Computed values

With DFT-r2SCAN, we obtain for TiNiGa in P6_3/mmc a compression modulus of 155 GPa.

Calculations on CuSc5S4 in C2/m with DFT-r2SCAN yield a Cu 3d electron count per atom (filled states) of 9.6, an occupied Cu 3d band centre relative to EF of -3.50 eV, a Sc 3d electron count per atom (filled states) of 2.0, an occupied Sc 3d band centre relative to EF of -2.96 eV, a S 3p electron count per atom (filled states) of 4.8 and an occupied S 3p band centre relative to EF of -5.35 eV.

With DFT-r2SCAN, we obtain for Rh(Se2O5)(SeO4) in Cc an elastic constant C44 of 31.1 GPa, an elastic constant C55 of 40.9 GPa, an elastic constant C66 of 29.4 GPa, an elastic constant C15 of -4.8 GPa, an elastic constant C25 of 7.1 GPa and an elastic constant C35 of 13.5 GPa.

With r2SCAN+rVV10, we obtain for Rb2PdSSe(100) surface in Imm2 (3.7 Å thick film) a surface energy of 0.67 J/m².

Calculations on a film of CoPt(001) on LaCuO3(01-12) with r2SCAN+rVV10 yield a work per unit area to separate the interface into two free surfaces of 4.76 J/m², a minimum atom–atom distance between film and substrate of 1.82 Å and a contact potential difference Φ(CoPt) − Φ(LaCuO3) of -1.99 eV.

Calculations on C12H10Cl3N2Sb(1-11) surface in P-1 (H (out of CH2) termination above HCl, H, H, half a plane of C4H2, C2Cl, CH (out of CH2) and C, from the bulk band edges) with DFT-HSE06 yield an E_vac − E_CBM of 3.30 eV.

With r2SCAN shifted to the HSE06 gap, we obtain for AgTa2O6 in C2/m a computed absorption threshold measured from the band-gap energy of 0.24 eV, an energy at which direct absorption first reaches 10 per micrometre of 2.07 eV and an ideal solar cell efficiency η (thickness L = 0.5 μm, direct absorption) of 18.5 %.

Calculations on GaAlS3 in Cmc21 with r2SCAN+D3(BJ) yield a lattice parameter a of 3.591 Å, a unit-cell edge length b of 18.43 Å, a lattice constant c of 5.861 Å, a ρ of 3.302 g/cm3 and a mean nearest-neighbour (NN) spacing of 2.275 Å.